DFT results

We ran r2SCAN+rVV10 on Ba2ZnSb in Amm2 and found that its mean Bader basin volume V_Bader of Ba is 32.5 Å3, its mean Bader basin volume V_Bader of Zn is 35.0 Å3 and its mean Bader basin volume V_Bader of Sb is 47.4 Å3.

When Cs5N2I4 in P2/m, No. 10 is calculated with r2SCAN+rVV10, the mean Bader basin volume V_Bader of Cs is 39.5 Å3, the mean Bader basin volume V_Bader of N is 19.5 Å3 and the mean Bader basin volume V_Bader of I is 55.9 Å3.

When Fe3Al4 in C2/m, No. 12 is calculated with r2SCAN, the mean Bader basin volume V_Bader of Fe is 19.4 Å3 and the mean Bader basin volume V_Bader of Al is 9.0 Å3.

When LiPdF6 in R-3, No. 148 is calculated with r2SCAN, the mean Bader basin volume V_Bader of Li is 2.9 Å3, the mean Bader basin volume V_Bader of Pd is 9.6 Å3 and the mean Bader basin volume V_Bader of F is 13.4 Å3.

When CsAgF3 in I4/mcm, No. 140 is calculated with r2SCAN, the mean Bader basin volume V_Bader of Cs is 31.7 Å3, the mean Bader basin volume V_Bader of Ag is 14.9 Å3 and the mean Bader basin volume V_Bader of F is 14.2 Å3.

When Rb3AuF7 in P4/mbm, No. 127 is calculated with r2SCAN, the mean Bader basin volume V_Bader of Rb is 25.8 Å3, the mean Bader basin volume V_Bader of Au is 12.8 Å3 and the mean Bader basin volume V_Bader of F is 15.9 Å3.

We ran r2SCAN on Aurivillius-phase BaBi2Ta2O9 in I4/mmm, No. 139 and found that its mean Bader basin volume V_Bader of Ba is 19.9 Å3, its mean Bader basin volume V_Bader of Bi is 19.0 Å3, its mean Bader basin volume V_Bader of Ta is 9.0 Å3 and its mean Bader basin volume V_Bader of O is 12.9 Å3.

We ran r2SCAN on K4V2O5S2 in C2/m, No. 12 and found that its mean Bader basin volume V_Bader of K is 20.9 Å3, its mean Bader basin volume V_Bader of V is 8.3 Å3, its mean Bader basin volume V_Bader of O is 19.3 Å3 and its mean Bader basin volume V_Bader of S is 36.3 Å3.

We ran r2SCAN+rVV10 on Tl2ReBr2Cl4 in I4/mmm, No. 139 and found that its mean Bader basin volume V_Bader of Tl is 29.9 Å3, its mean Bader basin volume V_Bader of Re is 13.6 Å3, its mean Bader basin volume V_Bader of Br is 30.9 Å3 and its mean Bader basin volume V_Bader of Cl is 27.1 Å3.

When La2Rh3IrP4 in P-4m2, No. 115 is calculated with r2SCAN, the mean Bader basin volume V_Bader of La is 19.3 Å3, the mean Bader basin volume V_Bader of Rh is 16.5 Å3, the mean Bader basin volume V_Bader of Ir is 19.3 Å3 and the mean Bader basin volume V_Bader of P is 15.4 Å3.

We ran r2SCAN on Nd2Si2O7 in P21/c and found that its mean Bader basin volume V_Bader of Nd is 16.1 Å3, its mean Bader basin volume V_Bader of Si is 2.8 Å3 and its mean Bader basin volume V_Bader of O is 14.1 Å3.

When Li2MgUS4 in P2/m is calculated with r2SCAN, the mean Bader basin volume V_Bader of Li is 3.9 Å3, the mean Bader basin volume V_Bader of Mg is 5.9 Å3, the mean Bader basin volume V_Bader of U is 19.0 Å3 and the mean Bader basin volume V_Bader of S is 30.7 Å3.

We ran r2SCAN on Hf2Ti3Si4 in P21/c and found that its mean Bader basin volume V_Bader of Hf is 14.7 Å3, its mean Bader basin volume V_Bader of Ti is 10.5 Å3 and its mean Bader basin volume V_Bader of Si is 20.5 Å3.

When Ag2AtF·H2O in P21, No. 4 is calculated with r2SCAN+rVV10, the mean Bader basin volume V_Bader of Ag is 20.2 Å3, the mean Bader basin volume V_Bader of O is 15.9 Å3, the mean Bader basin volume V_Bader of H is 1.4 Å3, the mean Bader basin volume V_Bader of At is 38.8 Å3 and the mean Bader basin volume V_Bader of F is 14.7 Å3.

We ran r2SCAN+rVV10 on Bi2AlSe4Br in C2/m, No. 12 and found that its mean Bader basin volume V_Bader of Bi is 23.8 Å3, its mean Bader basin volume V_Bader of Al is 5.9 Å3, its mean Bader basin volume V_Bader of Se is 30.4 Å3 and its mean Bader basin volume V_Bader of Br is 33.3 Å3.

When K2S2O7 in C2/c is calculated with r2SCAN, the mean Bader basin volume V_Bader of K is 19.3 Å3, the mean Bader basin volume V_Bader of S is 3.8 Å3 and the mean Bader basin volume V_Bader of O is 16.7 Å3.